Simulation summary

r2SCAN run on trigonal Er2O2S (space group P-3m1, #164) finished: cell volume = 78.90 Å³, number of formula units Z = 1
r2SCAN run on Ag2Cr3NbS8 (space group P2/m) finished: volume of the conventional unit cell (Z = 1) = 271.7 Å³
PET-MAD-S 1.6 (machine-learned potential) run on tetragonal TiTa2Mo (space group P4_2/mmc, #131) finished: unit cell volume (Z = 4) = 275.9 Å³, volume per atom = 17.24 Å³
r2SCAN run on orthorhombic Au5In2 (space group Cccm, #66) finished: unit cell volume = 537.5 Å³, number of formula units Z = 4
LDA run on ThCr2Si2-type LaCo2Si2 (space group I4/mmm) finished: volume of the unit cell (Z = 2) = 152.4 Å³
PBEsol run on rhombohedral ScHfC2 (space group R-3m, #166) finished: unit cell volume (hexagonal axes, 12 atoms) = 147.6 Å³
r2SCAN+D3(BJ) run on monoclinic HfZrCl4Br4 (space group P2, #3) finished: conventional cell volume = 301.3 Å³, number of formula units Z = 1
r2SCAN run on tetragonal LiZrGa (space group P4/nmm, #129) finished: cell volume (Z = 2) = 109.9 Å³, volume per atom = 18.32 Å³
r2SCAN run on tetragonal Ca5Sn2Ge2Te3 (space group P4/mmm, #123) finished: cell volume V (12 atoms) = 348.8 Å³, volume per atom = 29.07 Å³
r2SCAN run on Rh3Sn2Sb (space group P-62m) finished: unit cell volume (6 atoms) = 117.5 Å³, volume per atom = 19.59 Å³
CHGNet 0.3.0 (machine-learned potential) run on tetragonal ordered Zr0.5Ti0.5S2 (space group P4/nbm, #125) finished: volume of the unit cell = 235.1 Å³, number of atoms in the cell = 12
r2SCAN+rVV10 run on hexagonal Ba5Ru2O9Cl2 (space group P6_3/mmc, #194) finished: volume of the conventional unit cell (36 atoms) = 727.2 Å³
HISS run on tetragonal Ta4Nb4NiPd3 (space group I4mm, #107) finished: cell volume V (Z = 2) = 395.0 Å³
PET-OMat-S (machine-learned potential) run on tetragonal Hf2Ir2Co2InPb (space group P-4m2, #115) finished: cell volume = 135.4 Å³, number of formula units Z = 1, volume per atom = 16.92 Å³
SevenNet-0 (machine-learned potential) run on rhombohedral Sn2CSi (space group R3m, #160) finished: conventional cell volume (hexagonal axes, Z = 3) = 251.5 Å³, volume per atom = 20.96 Å³
bond-order (force field) run on wurtzite CdSe (space group P63mc) finished: cell volume (4 atoms) = 110.5 Å³
r2SCAN run on hexagonal NaTa2N3 (space group P6_3/mmc, #194) finished: cell volume V = 141.0 Å³, number of atoms in the cell = 12
vdW-DF2 run on trigonal Hf3TiC2Ge2 (space group P3m1, #156) finished: unit cell volume = 130.9 Å³, number of formula units Z = 1, volume per atom = 16.36 Å³
PBEsol run on hexagonal Sc6IrTe2 (space group P-62m, #189) finished: unit-cell volume (9 atoms) = 192.7 Å³
LDA run on rhombohedral In4GaSb5 (space group R3m, #160) finished: unit cell volume (hexagonal axes) = 984.4 Å³, number of formula units Z = 3
PBEsol run on SrCdZn (space group P4/nmm) finished: cell volume (6 atoms) = 157.6 Å³
PBE run on orthorhombic Y2Sc4AlN7 (space group Imm2, #44) finished: cell volume V = 340.0 Å³, number of formula units Z = 2
PBEsol run on AgRu (space group P-6m2) finished: unit cell volume (2 atoms) = 29.85 Å³
r2SCAN run on cubic Ba3BiO (space group Pm-3m, #221) finished: conventional cell volume (5 atoms) = 161.3 Å³